{"compound": "PdCu5Al2", "space_group": "Pbam", "method": "r²SCAN", "unscreened plasma energy of free electrons [eV]": 7.02, "least unscreened plasma energy over polarisations [eV]": 6.71, "plasmonic quality −ε1/ε2 at 633 nm": 1.5, "sunlight absorbed by an opaque piece [%]": 25, "daylight through a 10 nm film [%]": 46, "mean interband ε2 from 800 to 2500 nm": 22}
{"compound": "LiMgCoPb", "space_group": "F-43m", "method": "MACE-MPA-0 (machine-learned potential)", "remark": "without LO-TO splitting", "top optical phonon [cm⁻¹]": 335}
{"compound": "Ti2ZrZn", "space_group": "P4mm", "method": "MACE-MPA-0 (machine-learned potential)", "volume [Å³ per atom]": 18}
{"compound": "PtZn8", "space_group": "I4/mmm", "method": "r²SCAN", "bulk modulus [GPa]": 114}
{"compound": "Y3RuAg2", "space_group": "P4/mmm", "method": "r²SCAN", "field gradient Vzz (Ru) [×10²¹ V/m²]": 2.48, "field gradient's asymmetry (Ru)": 0.00, "quadrupole coupling size (Ru) [MHz]": 27.6, "highest NQR line (Ru) [MHz]": 8.28, "field gradient Vzz (Ag) [×10²¹ V/m²]": -1.11, "field gradient's asymmetry (Ag)": 0.00}
{"compound": "PdSi/AlSb(001) metal-semiconductor junction", "method": "r2SCAN with HSE06 band edges", "remark": "this method failed a lab check: a barrier's change between two contacts on one III–V crystal; this method failed a lab check: a barrier's change between two nitrides or other such compounds on Si or Ge", "electron barrier [eV]": 0.95, "hole barrier [eV]": 0.63}
{"compound": "Ti5TaAl2C4", "space_group": "P-3m1", "method": "GGA-PBEsol", "density of states within about 0.4 eV of the Fermi level [states/eV per atom]": 0.344}
{"compound": "ZrNbZn4", "space_group": "F-43m", "method": "r²SCAN", "reflectance (450 nm) [%]": 46, "reflectance (550 nm) [%]": 52, "reflectance (633 nm) [%]": 52, "reflectance (650 nm) [%]": 53}
{"compound": "HfNb3C4", "space_group": "Cmmm", "method": "r²SCAN", "states at the Fermi level [per eV per atom]": 0.35}
{"compound": "PdZrF6", "space_group": "R-3", "method": "HSE", "computed least direct gap [eV]": 4.37, "computed band gap with spin-orbit coupling [eV]": 4.27}
{"compound": "La2MgAu4Zn3", "space_group": "P-4m2", "method": "r²SCAN", "bulk modulus [GPa]": 85}
{"compound": "Zr3PtPdNiCd3", "space_group": "P-62m", "system": "on the lattice of Zr3PtPdNiAl3", "method": "TM", "computed band gap [eV]": 0.0}
{"compound": "Cd4Sn2S3Te3", "space_group": "P3m1", "method": "PET-OMAD-S (machine-learned potential)", "shear modulus (Hill average) [GPa]": 26.00, "Young's modulus (Hill average) [GPa]": 68.04, "elastic constant C11 [GPa]": 91.41, "elastic constant C12 [GPa]": 41.81, "elastic constant C13 [GPa]": 44.54, "elastic constant C33 [GPa]": 88.79}
{"compound": "KVP2S7", "space_group": "C2", "method": "r²SCAN", "shear modulus [GPa]": 11.3, "Young's modulus [GPa]": 28.5, "Poisson ratio": 0.26, "density [g/cm³]": 2.34, "hydrostatic bulk modulus [GPa]": 17.3, "universal anisotropy index": 3.3}
{"compound": "CuAgPtNiAl4", "space_group": "Pmmm", "method": "GGA-PBEsol", "remark": "without LO-TO splitting", "top optical phonon [cm⁻¹]": 354}
{"compound": "Mg3Zn2Ga4", "space_group": "C2/m", "method": "r²SCAN", "field gradient Vzz (Zn) [×10²¹ V/m²]": 7.39, "field gradient's asymmetry (Zn)": 0.06, "quadrupole coupling size (Zn) [MHz]": 21.8, "highest NQR line (Zn) [MHz]": 6.54}
{"compound": "Rb4Mg3H10", "space_group": "Cmce", "system": "Er replacing Mg, 8f site at (0, 0.12, 0.84)", "method": "HSE", "remark": "4f levels left out", "transition level above valence band (+1/0) [eV]": 3.05, "transition level below conduction band (+1/0) [eV]": 1.41, "transition level above valence band (0/-1) [eV]": 4.15, "transition level below conduction band (0/-1) [eV]": 0.32}
{"compound": "PbTiS3", "space_group": "Pnma", "method": "r²SCAN", "mean Bader charge (Pb) [e]": 1.10, "mean Bader charge (Ti) [e]": 1.89, "mean Bader charge (S) [e]": -1.00}
{"compound": "ErSeF", "space_group": "Pnma", "method": "r²SCAN", "mean Bader charge (Er) [e]": 2.10, "mean Bader charge (Se) [e]": -1.29, "mean Bader charge (F) [e]": -0.82}
{"compound": "SrMgVF6", "space_group": "P-31c", "method": "r2SCAN+U", "bulk modulus [GPa]": 73}
{"compound": "La3GeSb", "space_group": "Cmcm", "method": "r2SCAN+rVV10", "quadrupole coupling size (Sb) [MHz]": 103, "highest NQR line (Sb) [MHz]": 29.5}
{"compound": "Zr2GaN", "space_group": "P63/mmc", "method": "r²SCAN", "volume [Å³ per atom]": 16}
{"compound": "MnTiVSe2S2", "space_group": "Cm", "method": "r2SCAN and PBEsol+U", "elastic constant (C44) [GPa]": 38.9, "elastic constant (C55) [GPa]": 33.2, "elastic constant (C66) [GPa]": 43.2, "elastic constant (C15) [GPa]": -2.8, "elastic constant (C25) [GPa]": -2.1, "elastic constant (C35) [GPa]": -9.2}
{"compound": "ZnGeO3", "space_group": "Pnma", "method": "r²SCAN", "electron Frohlich coupling": 1.74, "electron polaron binding [meV]": 98, "electron polaron mass [m_e]": 0.35, "mean longitudinal polar phonon [meV]": 55}